ReAlGe (P4/nmm) / r2SCAN / unit cell volume (Z = 2) 85.94 Å³ / volume per atom 14.32 Å³
Na5Mn2AlF12 (P2_1/c) / r2SCAN+U / volume of the unit cell (Z = 2) 482.4 Å³
NaSH (R3m) / PBE+D3(BJ) / unit-cell volume (hexagonal axes, 9 atoms) 146.9 Å³ / volume per atom 16.32 Å³
Y8P3I8 (P-3m1) / r2SCAN+rVV10 / cell volume 601.9 Å³ / number of atoms in the cell 19 / volume per atom 31.68 Å³
ZrTiTe3 (P2_1/m) / r2SCAN / unit-cell volume 273.2 Å³ / number of formula units Z 2 / volume per atom 27.32 Å³
Cs2Te (Fm-3m) / PBE / unit-cell volume 731.7 Å³ / number of formula units Z 4
Co3GeSi5 (P3m1) / PBEsol / unit cell volume 115.2 Å³ / number of atoms in the cell 9 / volume per atom 12.80 Å³
ZrMoS2Te2 (P3m1) / r2SCAN+D3(BJ) / conventional cell volume 142.6 Å³ / number of atoms in the cell 6 / volume per atom 23.77 Å³
Sn4HgSeTe4 (R3m) / SevenNet-0 (machine-learned potential) / unit cell volume (hexagonal axes) 939.3 Å³ / number of atoms in the cell 30
CuAl (Cmme) / EAM (force field) / unit cell volume (Z = 8) 233.0 Å³ / volume per atom 14.56 Å³
BBi (C2/m) / r2SCAN+rVV10 / unit cell volume (Z = 72) 3136 Å³ / volume per atom 21.78 Å³
SrLaAuSTe2 (Cmcm) / PBEsol / unit-cell volume (24 atoms) 669.8 Å³
Pb4Bi2O (I4/mmm) / r2SCAN / cell volume 412.4 Å³ / number of formula units Z 2
AgAsN2 (I-42d) / r2SCAN / cell volume (16 atoms) 204.8 Å³
Ba4La3Ge13 (Cmcm) / r2SCAN / volume of the conventional unit cell 2137 Å³ / number of atoms in the cell 80
BaCu2O3 (Cmmm) / HSE06 / unit cell volume 179.7 Å³ / number of atoms in the cell 12